Formula	Symmetry	System	Functional	Result
La3Ag2In7	R-3m	-	r²SCAN	PDOS(E_F) of lanthanum 5d orbitals per eV per atom of La 0.89; PDOS(E_F) of lanthanum 4f orbitals per eV per atom of La 0.071; PDOS(E_F) of silver 4d orbitals per eV per atom of Ag 0.032; PDOS(E_F) of indium 5s orbitals per eV per atom of In 0.029; PDOS(E_F) of indium 5p orbitals per eV per atom of In 0.21
Ta2Nb3Bi	Amm2	-	LDA	DOS within ~0.4 eV of E_F 0.798 states/eV per atom
ZnSb2O6	P42/mnm	-	r²SCAN	modulus of rigidity (G) 96 GPa; tensile modulus 249 GPa
Fe10Al6B	P-31m	-	r²SCAN	B quadrupolar coupling constant C_Q (absolute value) 0.201 MHz; max. NQR freq. (B) 0.101 MHz
LaP3O9·3H2O	P-6	-	r²SCAN shifted to the HSE06 gap	refractive index at 589 nm (E ⊥ c) 1.55; refractive index along the c axis at 589 nm 1.60
ZnAl	R-3m	-	r²SCAN	Zn-site V_zz -2.23 ×10²¹ V/m²; asymmetry parameter of the electric field gradient at Zn 0.00; Zn quadrupolar coupling constant C_Q (absolute value) 6.58 MHz; max. NQR freq. (Zn) 1.97 MHz; Al-site V_zz 0.27 ×10²¹ V/m²; asymmetry parameter of the electric field gradient at Al 0.00
Pd8GeAs2	C2/m	-	r²SCAN	average imaginary part of the interband relative permittivity (800–2500 nm) 33
CuNpSe2	P21/c	-	r²SCAN	B_0 66 GPa
Ca6Pd2Al	Immm	-	r²SCAN	plasma frequency ω_p 2.34 eV; v_F,rms 3.30 ×10⁵ m/s; product of resistivity and mean free path 33.2 ×10⁻¹⁶ Ω m²; min. plasma freq. 1.68 eV; ħω_p (max) 2.92 eV; ρλ along the most favorable axis 22.8 ×10⁻¹⁶ Ω m²
Li4CrSbO6	C2	-	r²SCAN+U	electron effective mass for density of states calculations 0.87 m0; CB effective density of states at 300 K 2e+19 cm^-3; separation between the lowest conduction band and the next one of the same spin 0.28 eV; m_h* 8.7 m0; m_dh* 12 m0; valence-band effective DOS at 300 K 1e+21 cm^-3
CoPdP2O7	C2	-	HSE06	largest magnitude of the magnetisation integrated over one Co-centred atomic sphere 2.60 μ_B
Zn2GeO4	R-3	(21-31) surface, Zn termination above Zn and O, from the bulk band edges	HSE06	surface electron affinity (EA) 4.2 eV